formula & space group & method & result \\
\hline
Cs2CdSnCl6 (cesium cadmium tin chloride) & P4/mmm & DFT (PBEsol) & cell volume (10 atoms) 310.8 Å³ \\
C2N2Ti3V & P4/mmm & r2SCAN meta-GGA & volume of the conventional unit cell 75.96 Å³; number of atoms in the cell 8 \\
GeNi4Si5Sn2Sr4 & Cm & SevenNet-0 (machine-learned potential) & unit cell volume 648.6 Å³; number of formula units Z 2; volume per atom 20.27 Å³ \\
BeCu4Ge2Se6Te2Zn & Pm & DFT (PBEsol) & unit cell volume (16 atoms) 351.5 Å³ \\
RbKO6 (rubidium potassium oxide) & C2/m & r2SCAN meta-GGA & volume of the unit cell 271.6 Å³; number of formula units Z 2 \\
half-Heusler BiPtY & - & DFT (PBEsol) & volume of the unit cell (Z = 4) 293.3 Å³; volume per atom 24.44 Å³ \\
Ru2ZrSi & Fm-3m & r2SCAN meta-GGA & unit cell volume (Z = 4) 235.7 Å³ \\
rutile O2V & - & r²SCAN+rVV10 & conventional cell volume (Z = 2) 57.96 Å³ \\
intermetallic Mn2Ga5 & P4/mbm & r2SCAN meta-GGA & conventional cell volume 208.5 Å³; number of formula units Z 2 \\
NaBi2NbO6 & P4mm & SevenNet-l3i5 (machine-learned potential) & volume of the conventional unit cell (Z = 1) 152.4 Å³; volume per atom 15.24 Å³ \\
BaCd2SbBi & P3m1 & SevenNet-l3i5 (machine-learned potential) & unit cell volume 174.3 Å³; number of formula units Z 1; volume per atom 34.85 Å³ \\
PtNiSi2 (platinum nickel silicide) & Pmn21 & r2SCAN meta-GGA & conventional cell volume (8 atoms) 108.8 Å³ \\
Hf3N4 (hafnium nitride) & Pnma & r2SCAN meta-GGA & unit cell volume (Z = 4) 338.7 Å³ \\
Ca2Ga(CN2)2N & P3 & r2SCAN meta-GGA & unit-cell volume (Z = 8) 1116 Å³ \\
KCu3O2 & P-3m1 & r²SCAN+rVV10 & conventional cell volume (Z = 1) 104.0 Å³ \\
CaIrB (calcium iridium boride) & Pnma & r2SCAN meta-GGA & cell volume 224.8 Å³; number of formula units Z 4; volume per atom 18.73 Å³ \\
BK3S3 & P21/c & r2SCAN meta-GGA & unit cell volume (28 atoms) 739.8 Å³ \\
Mg3Sc2O6 & R3m & r2SCAN meta-GGA & cell volume (hexagonal axes) 400.3 Å³; number of atoms in the cell 33; volume per atom 12.13 Å³ \\
ordered Mo2Si0.5Ge0.5 & Pmc21 & HSE06 hybrid DFT & unit-cell volume 177.4 Å³; number of atoms in the cell 12; volume per atom 14.79 Å³ \\
Al2B4N5P & P3m1 & rev-vdW-DF2 & cell volume 113.1 Å³; number of atoms in the cell 12 \\
Ag2CuS4Sb & Pmn21 & r2SCAN meta-GGA & unit cell volume 358.2 Å³; number of formula units Z 2 \\
intermetallic RuRh2CoAl4 & P4mm & DFT (PBEsol) & volume of the unit cell (8 atoms) 101.6 Å³ \\
MgScCu4 & F-43m & HISS & unit-cell volume (Z = 4) 355.9 Å³ \\
SScSi & P3m1 & DFT (PBEsol) & volume of the conventional unit cell 434.2 Å³; number of formula units Z 8; volume per atom 18.09 Å³ \\